Calculations on NaIn₂I₃ in Immm with rev-vdW-DF2 yield a unit cell volume of 478.7 Å³ and a number of formula units Z of 2.
With PBE+D3(BJ), we obtain for AuCuSn2 in Pnnm a unit cell volume of 168.3 Å³ and a number of atoms in the cell of 8.
With HSEsol, we obtain for RbSnCl₃ in R3c a unit cell volume (hexagonal axes) of 991.8 Å³ and a number of formula units Z of 6.
With DFT-r2SCAN, we obtain for Bi2O3 in P-3m1 a unit cell volume of 76.82 Å³ and a number of formula units Z of 1.
With DFT-r2SCAN, we obtain for Sm₃MgC in Pm3̄m a unit cell volume of 133.5 Å³ and a number of atoms in the cell of 5.
Calculations on HfCu₂In in Fm3̄m with DFT-r2SCAN yield a unit cell volume (Z = 4) of 255.9 Å³.
With r²SCAN+U, we obtain for LiNiTiO₄ in Imma a unit cell volume (28 atoms) of 282.8 Å³ and a volume per atom of 10.10 Å³.
Calculations on SnGeCSi5 in P222 with PET-MAD-S 1.6 (machine-learned potential) yield a unit cell volume (Z = 1) of 151.2 Å³.